Calculated properties

r²SCAN+rVV10 run on orthorhombic InSi2P in No. 29 finished: unit cell volume = 359.2 Å³, number of formula units Z = 4
DFT-r2SCAN run on orthorhombic W2Ru2CoPdSi6 in No. 42 finished: unit cell volume = 733.2 Å³, number of formula units Z = 4, volume per atom = 15.28 Å³
r²SCAN+rVV10 run on monoclinic Rh2CuAl3 in No. 10 finished: unit cell volume = 78.56 Å³, number of atoms in the cell = 6, volume per atom = 13.09 Å³
DFT-r2SCAN run on trigonal Sn2(BF4)F3 in No. 156 finished: unit cell volume = 175.1 Å³, number of atoms in the cell = 10